Calculated properties

Within r2SCAN+rVV10, P42/mnm RuO2(110) on Cmce Ba2PdF6(100) is found to have a minimum distance across the interface d_min of 2.03 Å and an interfacial dipole shift of 0.67 eV.